Simulation summary

[r²SCAN] Ga1 Pt4 Sc2 Sn1 [Amm2]: energy above the hull (EAH) = 47 meV per atom, cohesive energy per atom = 5.63 eV/atom, DOS at the Fermi level = 0.33 per eV per atom, bare electronic specific heat coefficient γ = 6.24 mJ/(mol K²), volumetric mass density = 12.48 g cm⁻³, formation enthalpy with spin-orbit coupling = -0.992 eV/atom
[r²SCAN] Y2Ir3PdGe4 [P-4m2]: energy above the hull (EAH) = 28 meV per atom, cohesive energy per atom = 5.74 eV/atom, DOS at the Fermi level = 0.44 per eV per atom, bare electronic specific heat coefficient γ = 10.3 mJ/(mol K²), volumetric mass density = 10.69 g cm⁻³, formation enthalpy with spin-orbit coupling = -0.810 eV/atom
[r²SCAN] Ga1 Pd1 Sn1 [F-43m]: energy above the hull (EAH) = 48 meV per atom, cohesive energy per atom = 3.79 eV/atom, DOS at the Fermi level = 0.33 per eV per atom, bare electronic specific heat coefficient γ = 2.31 mJ/(mol K²), volumetric mass density = 8.19 g cm⁻³, formation enthalpy with spin-orbit coupling = -0.386 eV/atom
[r²SCAN] Rh2 Sc1 Y1 [P4/mmm]: energy above the hull (EAH) = 27 meV per atom, cohesive energy per atom = 5.70 eV/atom, DOS at the Fermi level = 0.34 per eV per atom, bare electronic specific heat coefficient γ = 3.20 mJ/(mol K²), volumetric mass density = 7.74 g cm⁻³
[r²SCAN] Cu1 O12 Ru3 Sr4 [Im-3m]: energy above the hull (EAH) = 32 meV per atom, cohesive energy per atom = 5.17 eV/atom, DOS at the Fermi level = 0.38 per eV per atom, bare electronic specific heat coefficient γ = 18.0 mJ/(mol K²), volumetric mass density = 6.21 g cm⁻³
[r²SCAN] Cu2 Mg2 Zn1 [Immm]: energy above the hull (EAH) = 65 meV per atom, cohesive energy per atom = 2.64 eV/atom, DOS at the Fermi level = 0.34 per eV per atom, bare electronic specific heat coefficient γ = 4.05 mJ/(mol K²), volumetric mass density = 5.04 g cm⁻³
[r2SCAN+rVV10] La3N2 [P-3m1]: energy above the hull (EAH) = 3 meV per atom, cohesive energy per atom = 5.75 eV/atom, DOS at the Fermi level = 0.47 per eV per atom, bare electronic specific heat coefficient γ = 5.55 mJ/(mol K²), volumetric mass density = 6.42 g cm⁻³
[r²SCAN] In2 Pt2 Sc1 [Pmmn]: energy above the hull (EAH) = 10 meV per atom, cohesive energy per atom = 4.93 eV/atom, DOS at the Fermi level = 0.46 per eV per atom, bare electronic specific heat coefficient γ = 5.45 mJ/(mol K²), volumetric mass density = 10.95 g cm⁻³, formation enthalpy with spin-orbit coupling = -0.865 eV/atom